First-principles data

We ran r²SCAN on PrCo2P2 [I4/mmm] and found that its net magnetisation without the 4f contribution is 1.71 μB per formula unit, its magnetisation excluding the 4f contribution is 0.26 T and its P(E$_{F}$) in % without 4f magnetic moments is 10.